First-principles data

r2SCAN+rVV10 predicts that Cs₃Sr₂CaCl₉ (P3̄m1) has a distance to the next valence band of 0.00 eV.

DFT (r2SCAN) predicts that Sc₂Rh₃Pt₃ (Pmmm) has a plasma frequency of 5.63 eV, a rms Fermi velocity of 5.07 ×10⁵ m/s, a resistivity times mean free path of 8.31 ×10⁻¹⁶ Ω m², a lowest plasma frequency of 5.45 eV, a highest plasma frequency of 5.77 eV and a resistivity times mean free path along best axis of 7.87 ×10⁻¹⁶ Ω m².